Task: estimate the optPBE-vdW result for GeSbS3 (R-3).
Answer: cell volume (hexagonal axes) 752.2 Å³, number of formula units Z 6 and volume per atom 25.07 Å³

Task: estimate the DFT-r2SCAN result for trigonal LiZn₃ (P3̄m1).
Answer: cell volume (8 atoms) 117.9 Å³

Q: What does DFT-PBEsol give for orthorhombic Hf₃V₂N₅ (Immm)?
A: The cell volume (20 atoms) is 205.4 Å³ and the volume per atom is 10.27 Å³.

Q: What does DFT-r2SCAN give for orthorhombic NbV₂W₉ (Immm)?
A: The cell volume is 374.3 Å³ and the number of atoms in the cell is 24.

Q: What does DFT-r2SCAN give for orthorhombic Mg₃Ni₂Ga₃ (Cmcm)?
A: The cell volume is 521.9 Å³ and the number of atoms in the cell is 32.

Q: What does AM05 give for InSn (P63/mmc)?
A: The cell volume is 114.8 Å³ and the number of atoms in the cell is 4.

Q: What does DFT-HSE06 give for Pb3SnS4 (R-3m)?
A: The cell volume (hexagonal axes, Z = 3) is 625.9 Å³.

Task: estimate the DFT-r2SCAN result for InGa2N3 (P3m1).
Answer: cell volume (12 atoms) 152.8 Å³

Task: estimate the DFT-r2SCAN result for monoclinic Tm₃Cu₄Sn₄ (C2/m).
Answer: cell volume (Z = 2) 438.7 Å³

Task: estimate the DFT (LDA) result for orthorhombic MnFeSeTe (Pmm2).
Answer: cell volume (4 atoms) 75.84 Å³

Task: estimate the DFT-r2SCAN result for orthorhombic ordered CdS₀.₅Se₀.₅ (Pmmn).
Answer: cell volume (8 atoms) 173.5 Å³

Q: What does DFT-r2SCAN give for Hf4InN (P2/m)?
A: The cell volume is 224.9 Å³, the number of atoms in the cell is 12 and the volume per atom is 18.74 Å³.

Q: What does DFT-r2SCAN give for rhombohedral KTh₄As₅ (R3̄m)?
A: The cell volume (hexagonal axes) is 877.8 Å³ and the number of atoms in the cell is 30.

Task: estimate the DFT-r2SCAN result for monoclinic TbGeO₃Cl (C2/m).
Answer: cell volume (Z = 4) 349.9 Å³

Task: estimate the DFT-r2SCAN result for tetragonal TiRh.
Answer: cell volume 29.44 Å³ and number of atoms in the cell 2

Task: estimate the DFT-PBEsol result for NaZnAs (P63/mmc).
Answer: cell volume (6 atoms) 129.5 Å³ and volume per atom 21.58 Å³